Computed values

Compound, Space group, System, Method, Remark, Result
SrMo0.5Cr0.5O4, I41/a, random alloy, HSE, -, calculated band gap E_g 4.09 eV
ordered LiBiSe0.75S0.25, Cm, -, GGA-PBEsol, -, ΔE_f -0.65 eV/atom
B2CuIr2Sc, Cmmm, -, GGA-PBEsol, -, D(E) averaged from about 0.2 eV below to about 0.2 eV above E_F 0.511 states/eV per atom; arithmetic mean of the Voigt and Reuss shear moduli 108.4 GPa; E_Hill 279.8 GPa; ν (Hill average) 0.290; polycrystalline longitudinal elastic wave velocity v_l 5.606 km/s; transverse wave speed c_T in a polycrystalline solid 3.046 km/s
ZrCo5Si3, P63/m, -, r²SCAN, "metallic, and in good metals electrons carry most of the heat", "bulk-to-shear modulus ratio 2.01; longitudinal acoustic velocity 6.98 km/s; transverse elastic wave velocity v_t 3.82 km/s; Debye velocity 4.26 km/s; T_D 553 K; κ_L,min 1.5 W/(m K)"
O6PtSrY2, P21/c, -, r²SCAN, -, minimum platinum–oxygen bond distance d_min 2.00 Å; minimum yttrium–oxygen bond distance d_min 2.22 Å; minimum strontium–oxygen bond distance d_min 2.31 Å
Sr4CrMoO8, C2/m, -, r2SCAN+U shifted to the HSE06 gap, -, n(0) 2.19; high-frequency relative permittivity 4.81; refractive index at a wavelength of 589 nm 2.38; long-wavelength birefringence 0.182; birefringence at 589 nm 0.453; direct absorption onset at α = 1 μm⁻¹ 2.36 eV
Cs2S2SeSn, C2/m, Mössbauer hyperfine parameters of 119Sn, r2SCAN+rVV10, -, isomer shift at Sn nuclei (CaSnO3 or SnO2 standard) 1.37 mm/s; Sn quadrupole splitting 1.31 mm/s; EFG V_zz (Sn) -14.2 ×10²¹ V/m²; Sn-site field-gradient asymmetry parameter 0.87
Cu2O4S2Sb2Y, I4/mmm, "neutral Cu vacancy (VCu), 44-atom host supercell", r2SCAN+D3(BJ), -, D(E) averaged from about 0.4 eV below to about 0.4 eV above E_F 0.324 states/eV per atom
Ag2BaSr6, C2/m, -, r²SCAN, -, EFG V_zz (Ba) 2.46 ×10²¹ V/m²; Ba-site field-gradient asymmetry parameter 0.23; size of the Ba NMR quadrupolar coupling C_Q 14.0 MHz; highest NQR transition frequency for Ba 7.08 MHz; EFG V_zz (Ag) -1.19 ×10²¹ V/m²; Ag-site field-gradient asymmetry parameter 0.21
SrCl2(110) [Fm-3m]/Ge(110) [Fd-3m] interface, -, -, r2SCAN+rVV10, -, interfacial work of separation 0.433 J/m2; minimum interfacial distance 2.38 Å; interface dipole potential step ΔV -0.961 eV
Li4NiO6Se, C2, -, HSE, -, calculated band gap E_g 3.88 eV
cubic potassium antimonide, -, -, HSE, -, high-frequency relative permittivity 5.95; optical index n 2.44; birefringence Δn 0.000; normal-incidence reflectivity from ε_∞ 0.175; high-frequency polarizability α_∞ 21.9 Å³ per formula unit
FeNiPt2, P4/mmm, -, r²SCAN, -, B_0 232 GPa
cubic manganese hexafluorozirconate, -, (001)-plane biaxial strain: -1%, HSE, -, lowest ω_opt(Γ) (< 0 if imaginary) -45.75 cm^-1
CrMgO5Si, C2/c, -, HSE, -, calculated band gap E_g 1.59 eV
Br7Cs2Ge2Rb, C2/m, "native Br interstitial (Br_{i}), chemical potentials set by the host's decomposition products", r2SCAN+rVV10 with HSE06 band edges, further charges may be stable, formation energy at the VBM for charge state 0 0.69 eV; formation energy at the VBM for charge state -1 0.90 eV
Sr6Ag5In, Immm, -, r²SCAN, -, mean Bader charge on strontium atoms 1.29 e; mean Bader charge on silver atoms -1.26 e; mean Bader charge on indium atoms -1.43 e
Be3Cd4O12Si3Te, P-43n, -, r²SCAN, -, main Raman peak position 124 cm^-1; integrated intensity of the strongest Raman line as a percentage of the total 25; Raman scattering efficiency S of the strongest mode 57 ×10⁻⁹ per cm per sr; summed Raman efficiency ΣS_i (all peaks) 230 ×10⁻⁹ per cm per sr; isotropic average of the electronic dielectric tensor 3.40
ScSi(111) [Cmcm]/CdSe(11-20) [P63mc] interface, -, -, r2SCAN+rVV10, this method failed a lab check: work of separation, interfacial work of separation 0.93 J/m2
Ge3HfIr3Sc2, Amm2, -, r²SCAN, -, mean Bader charge on scandium atoms 1.61 e; mean Bader charge on hafnium atoms 1.73 e; mean Bader charge on iridium atoms -1.20 e; mean Bader charge on germanium atoms -0.45 e
GeNiSe, Pca21, -, HSE, -, calculated band gap E_g 0.00 eV
AlFe3Zr2, P63/mmc, -, r²SCAN, -, G-modulus 80.9 GPa; E-modulus 201 GPa; Poisson's coefficient ν 0.24; crystallographic density D_x 6.83 g/cm^3; bulk modulus under hydrostatic loading 129 GPa; universal elastic anisotropy index 0.25
B4BeCr3Si, Imm2, "(110)-oriented surface, non-spin-polarized", GGA-PBEsol, -, electron work function 4.89 eV
BaO6P2Rb2, C2/m, -, HSE, -, calculated smallest direct gap 6.40 eV; calculated band gap including spin-orbit coupling 6.00 eV